DFT results

NiCu6Zn [P4/mmm, no. 123]; SevenNet-0 (machine-learned potential); unit cell volume 95.41 Å³; number of formula units Z 1; volume per atom 11.93 Å³
In3Ga5N8 [P3m1, no. 156]; PET-MAD-S 1.6 (machine-learned potential); unit-cell volume 206.6 Å³; number of atoms in the cell 16
La3WN5 [P63mc, no. 186]; r²SCAN; volume of the unit cell 297.2 Å³; number of formula units Z 2
Rb2Mn3S4 [Ibam, no. 72]; r2SCAN+rVV10; unit cell volume (Z = 4) 864.7 Å³